Task: estimate the DFT-r2SCAN result for hexagonal PaN (space group P63/mmc).
Answer: unit cell volume 61.33 Å³, number of formula units Z 2 and volume per atom 15.33 Å³

Task: estimate the DFT-r2SCAN result for hexagonal Mn4InC2As (space group P-6m2).
Answer: unit cell volume 96.96 Å³ and number of atoms in the cell 8

Task: estimate the Stillinger-Weber (force field) result for orthorhombic Zn2SeTe (space group Pmm2).
Answer: unit cell volume 307.3 Å³, number of formula units Z 3 and volume per atom 25.61 Å³

Q: What does r2SCAN+U give for monoclinic NaTi2O4 (space group P2/m)?
A: The unit cell volume (Z = 1) is 86.94 Å³.

Task: estimate the DFT-HSE06 result for hexagonal Hg2NI (space group P63/mmc).
Answer: unit cell volume (Z = 4) 455.5 Å³ and volume per atom 28.47 Å³

Task: estimate the PET-MAD-S 1.6+D3(BJ) (machine-learned potential) result for rhombohedral Y2ScInN4 (space group R-3m).
Answer: unit cell volume (hexagonal axes, 24 atoms) 314.6 Å³

Q: What does DFT-r2SCAN give for A15 Nb3Os (space group Pm-3n)?
A: The unit cell volume (Z = 2) is 136.3 Å³.

Q: What does DFT-r2SCAN give for tetragonal TiNbSb (space group I4mm)?
A: The unit cell volume (Z = 2) is 111.5 Å³.

Task: estimate the DFT-PBEsol result for rhombohedral Sb6WO12 (space group R-3).
Answer: unit cell volume (hexagonal axes, Z = 3) 866.9 Å³

Task: estimate the PET-OMAD-S (machine-learned potential) result for orthorhombic Zr2CN (space group Imma).
Answer: unit cell volume (32 atoms) 391.6 Å³

Task: estimate the r2SCAN+rVV10 result for monoclinic RbNa2Te4 (space group C2/c).
Answer: unit cell volume 949.2 Å³ and number of formula units Z 4

Q: What does DFT-r2SCAN give for orthorhombic Y4NiAu3 (space group Pmm2)?
A: The unit cell volume (Z = 1) is 183.4 Å³.

Task: estimate the PET-OMAD-S (machine-learned potential) result for β-Ge3N4 (space group P63/m).
Answer: unit cell volume (Z = 2) 173.1 Å³

Q: What does DFT-PBEsol give for monoclinic YInF4 (space group C2/c)?
A: The unit cell volume (24 atoms) is 445.6 Å³.

Q: What does r2SCAN+rVV10 give for B20 PdGa?
A: The unit cell volume is 116.4 Å³, the number of atoms in the cell is 8 and the volume per atom is 14.55 Å³.

Task: estimate the SCAN+rVV10 result for rhombohedral BaSrSeTe (space group R3m).
Answer: unit cell volume (hexagonal axes) 439.6 Å³, number of formula units Z 3 and volume per atom 36.63 Å³